Simulation summary

Calculations on holes in orthorhombic Rb<sub>2</sub>Pd(NO<sub>2</sub>)<sub>2</sub>Cl<sub>2</sub> (Cmce, no. 64) with HSE06+SOC yield a maximum power factor divided by relaxation time at 300 K of 12 ×10¹⁰ W/(m K² s), a maximum power factor divided by relaxation time at 600 K of 25 ×10¹⁰ W/(m K² s) and a maximum power factor divided by relaxation time at 900 K of 35 ×10¹⁰ W/(m K² s).
Calculations on monoclinic CuAgB<sub>2</sub>S<sub>2</sub>Se<sub>2</sub> (C2, no. 5) (under biaxial strain of -0.8% in the (010) plane) with DFT-r2SCAN yield a volume per atom of 16.4 Å3/atom.
With DFT-HSE06, we obtain for MgAl<sub>2</sub>O<sub>4</sub> spinel (Fd-3m, no. 227) (under biaxial strain of -1.5% in the (110) plane) a m<sub>e</sub>* of 0.39 mₑ.
Calculations on MgNi3O7 (P63) with DFT-r2SCAN yield a r2SCAN-BTE κ<sub>l</sub> ∥ a at 300 K of 24.87 W m-1 K-1, a r2SCAN lattice thermal conductivity κ<sub>L</sub> in the b direction at 300 K from the phonon Boltzmann equation of 24.87 W m-1 K-1, a κ<sub>ph</sub> ∥ c (300 K, BTE, r2SCAN) of 4.54 W m-1 K-1, a phonon mean free path at 50% cumulative lattice thermal conductivity at 300 K (BTE, r2SCAN) of 75.0 nm, an average lattice thermal conductivity κ<sub>L</sub> at 300 K without isotope scattering (Boltzmann transport equation, r2SCAN) of 18.79 W m-1 K-1 and a fractional four-phonon contribution to the inverse lifetime of heat-carrying phonons at 300 K from Boltzmann transport theory at the r2SCAN level of 5.6 %.
With DFT-r2SCAN, we obtain for tetragonal Cu<sub>2</sub>Ge (I4/mmm, no. 139) a CIE L* of 83, an a* coordinate in CIELAB color space of 0.00, a color parameter b* of 3 and a chroma C* of 3.
Calculations on hcp Pr (P63/mmc) with DFT-r2SCAN yield an elastic constant C<sub>11</sub> of 46.1 GPa, an elastic constant C<sub>12</sub> of 17.2 GPa, an elastic constant C<sub>13</sub> of 11.4 GPa, an elastic constant C<sub>33</sub> of 33.4 GPa and an elastic constant C<sub>44</sub> of 11.3 GPa.
With DFT-r2SCAN, we obtain for tetragonal EuFe<sub>2</sub>P<sub>2</sub> (I4/mmm, no. 139) an EFG tensor eigenvalue V<sub>zz</sub> for Eu of -4.42 ×10²¹ V/m², an electric field gradient asymmetry η at the europium nucleus of 0.29, an absolute value of eQV_zz/h at the europium nucleus of 96.4 MHz, a highest Eu NQR frequency of 28.5 MHz, an EFG tensor eigenvalue V<sub>zz</sub> for Fe of 1.96 ×10²¹ V/m² and an electric field gradient asymmetry η at the iron nucleus of 0.20.
With r²SCAN+U, we obtain for rhombohedral Ni<sub>2</sub>GaSbO<sub>6</sub> (R3, no. 146) (calculated at 300 K) a 50% quantile of the κ<sub>L</sub>-weighted phonon frequency distribution for a 100 nm grain size of 105 1/cm and a 90% quantile of the κ<sub>L</sub>-weighted phonon frequency distribution for a 100 nm grain size of 228 1/cm.